Calculated properties

formula & space group & method & formation energy [eV atom⁻¹] \\
\hline
trigonal ZrPdTe$_4$ & P-3m1, no. 164 & PET-OMat-S (machine-learned potential) & -0.60 \\